DFT results

At the PBEsol level, F4KNaNi (space group I4mm) shows a unit cell volume (Z = 2) of 193.6 Å³. According to SevenNet-0 (machine-learned potential), AgCl6Sr (space group R-3m) has a unit cell volume (hexagonal axes) of 701.4 Å³, a number of formula units Z of 3 and a volume per atom of 29.22 Å³. At the r2SCAN level, H6RbRuY (space group F-43m) shows a unit cell volume of 416.7 Å³ and a number of formula units Z of 4. At the PBEsol level, AlCuRu (space group I4mm) shows a unit cell volume (6 atoms) of 77.00 Å³. According to r2SCAN, CNNdTh (space group P4/nmm) has a unit cell volume (Z = 2) of 145.4 Å³ and a volume per atom of 18.18 Å³. According to PBE+U, Li2O8TeV3 (space group P6_3mc) has a unit cell volume of 313.6 Å³ and a number of formula units Z of 2. According to r2SCAN, VFeNiRh (space group Pmmm) has a unit cell volume of 49.36 Å³ and a number of atoms in the cell of 4. At the OFR2 level, MgOPb3 (space group Pm-3m) shows a unit cell volume (Z = 1) of 122.4 Å³ and a volume per atom of 24.49 Å³. At the r2SCAN level, BeGa2O4 (space group Fd-3m) shows a unit cell volume (Z = 8) of 501.8 Å³. At the r2SCAN+rVV10 level, tetragonal STl (space group I4/mcm) shows a unit cell volume of 412.8 Å³ and a number of formula units Z of 8. At the MACE-MPA-0 (machine-learned potential) level, Fe2La (space group Fd-3m) shows a unit cell volume of 414.0 Å³ and a number of formula units Z of 8. At the r2SCAN level, Mo8V (space group I4/mmm) shows a unit cell volume of 276.5 Å³ and a number of formula units Z of 2. At the PBE0 level, olivine-type LiMgO4P shows a unit cell volume of 280.0 Å³, a number of formula units Z of 4 and a volume per atom of 10.00 Å³. At the r2SCAN+rVV10 level, Ge2LaNiRu (space group I-4m2) shows a unit cell volume (10 atoms) of 178.8 Å³. At the PBEsol level, Hf3TiPt6 (space group Amm2) shows a unit cell volume of 335.4 Å³ and a number of formula units Z of 2. According to MACE-MPA-0 (machine-learned potential), Fe2Si (space group P-62m) has a unit cell volume of 101.7 Å³, a number of atoms in the cell of 9 and a volume per atom of 11.30 Å³. According to r2SCAN+SOC, Co6GeSi2Zn3 (space group Cmmm) has a unit cell volume (Z = 2) of 264.5 Å³. According to r2SCAN+rVV10, H6IrNa2O6 (space group P-1) has a unit cell volume (15 atoms) of 129.3 Å³. According to r2SCAN, Cl2Eu3O6Se2 (space group C2) has a unit cell volume of 477.4 Å³ and a number of atoms in the cell of 26. At the r2SCAN level, Cs4I5Li (space group R-3m) shows a unit cell volume (hexagonal axes) of 1553 Å³, a number of formula units Z of 3 and a volume per atom of 51.76 Å³. According to r2SCAN, HfO6Sr2Zr (space group Amm2) has a unit cell volume (20 atoms) of 282.8 Å³. According to CHGNet 0.3.0 (machine-learned potential), Cu2Sb2Sr (space group P4/nmm) has a unit cell volume (10 atoms) of 227.8 Å³. According to PBEsol, InS2Se2Ta2 (space group Imm2) has a unit cell volume (Z = 2) of 310.0 Å³. According to PBEsol, CdHgSSe (space group P222_1) has a unit cell volume of 214.8 Å³ and a number of atoms in the cell of 8. At the r2SCAN level, CCuNb2 (space group P6_3/mmc) shows a unit cell volume of 111.7 Å³ and a number of atoms in the cell of 8. According to PBEsol, Ba2C4CaO12Zn (space group Pm) has a unit cell volume of 249.1 Å³ and a number of atoms in the cell of 20. According to PBEsol, Co2P (space group Fm-3m) has a unit cell volume (Z = 4) of 132.0 Å³. According to LDA, ordered LiSe0.5S0.5 (space group P6_3mc) has a unit cell volume (8 atoms) of 133.0 Å³ and a volume per atom of 16.63 Å³. According to r2SCAN+U, Mn3Ni2O8 (space group C2/m) has a unit cell volume of 259.2 Å³ and a number of formula units Z of 2. At the LDA level, cubic perovskite O3SiSr shows a unit cell volume of 47.90 Å³ and a number of atoms in the cell of 5. At the r2SCAN level, B2Be2O5 (space group C2) shows a unit cell volume of 246.6 Å³ and a number of formula units Z of 4. At the PBE level, Ba2EuI6 (space group R-3) shows a unit cell volume (hexagonal axes, 27 atoms) of 1517 Å³.